Computed values

Calculations on ZnWSiN₄ (Pm) with DFT (r2SCAN) yield a largest atomic moment of 0.15 μB, a magnetisation of 0.01 T, a size of the spin polarisation at Fermi level of 35 % and a lead of parallel spins over the best other order of 11 meV per magnetic atom. Calculations on La₆NbNi (Pmmn) with DFT (r2SCAN) (remark: the magnetic order is undecided) yield a largest atomic moment of 0.12 μB, a magnetisation of 0.02 T and a size of the spin polarisation at Fermi level of 3 %.